Cs2TiClBr5(100) slab in #107, 7.5-Å-thick slab; PBEsol; surface ionization energy: 6.34 eV
BiSbSe3 in #31, two-dimensional (2D) nanosheet, 3-layer; SG4 (remark: doubtful); surface ionization energy: 4.85 eV